{"formula": "Cd2ZnSeTe2", "sg": "Imm2", "xc": "GGA-PBEsol", "cell volume (Z = 2) [Å³]": 356.9, "volume per atom [Å³]": 29.75}
{"formula": "In2Al3As2Sb3", "sg": "R3m", "xc": "r2SCAN+SOC", "unit cell volume (hexagonal axes) [Å³]": 869.7, "number of formula units Z": 3}
{"formula": "Ni4Se3O", "sg": "I-42m", "xc": "r²SCAN", "volume of the conventional unit cell [Å³]": 251.8, "number of formula units Z": 2}
{"formula": "K2BiPaO6", "sg": "F-43m", "xc": "r²SCAN", "volume of the unit cell [Å³]": 4963, "number of formula units Z": 32}
{"formula": "scandium indium tungsten oxide ScInW2O8", "sg": "P-3m1", "xc": "PET-OMat-S (machine-learned potential)", "conventional cell volume (12 atoms) [Å³]": 228.5}
{"formula": "Sc2AsSb", "sg": "C2/m", "xc": "HSEsol+SOC", "conventional cell volume [Å³]": 176.8, "number of atoms in the cell": 8, "volume per atom [Å³]": 22.10}
{"formula": "rubidium nickel antimonide Rb2NiSb2", "sg": "Cmcm", "xc": "r2SCAN+rVV10", "unit cell volume (20 atoms) [Å³]": 664.4, "volume per atom [Å³]": 33.22}
{"formula": "Bi2Sb4O8BrCl", "sg": "I4/mmm", "xc": "GGA-PBEsol", "volume of the conventional unit cell [Å³]": 521.1, "number of atoms in the cell": 32}
{"formula": "In3Al2GaN6", "sg": "Cm", "xc": "r²SCAN", "conventional cell volume (24 atoms) [Å³]": 314.1}
{"formula": "Ag6Cl5I", "sg": "Cmmm", "xc": "GGA-PBEsol", "cell volume V [Å³]": 514.9, "number of formula units Z": 2}
{"formula": "Ce2SeH4", "sg": "R-3m", "xc": "r²SCAN", "unit cell volume (hexagonal axes) [Å³]": 305.1, "number of atoms in the cell": 21}
{"formula": "intermetallic La2Ir3CuTl4", "sg": "P-4m2", "xc": "GGA-PBEsol", "volume of the unit cell (10 atoms) [Å³]": 222.3}